DFT-r2SCAN gives Ba2NiIrGa6 (R-3m) a Ba-5d N(E_F) per eV per Ba atom of 0.28, a Ni-3d N(E_F) per eV per Ni atom of 0.44, an Ir-5d N(E_F) per eV per Ir atom of 0.66, a Ga-4s N(E_F) per eV per Ga atom of 0.050 and a Ga-4p N(E_F) per eV per Ga atom of 0.34.
r²SCAN+U predicts that Rb3BiPu2O9 (C2) has a rubidium 4p occupation number per atom of 5.9, a normalized first moment of the occupied Rb 4p projected density of states about the VBM of -9.45 eV, a bismuth 6s occupation number per atom of 1.7, a normalized first moment of the occupied Bi 6s projected density of states about the VBM of -8.12 eV, a bismuth 6p occupation number per atom of 1.4 and a normalized first moment of the occupied Bi 6p projected density of states about the VBM of -3.39 eV.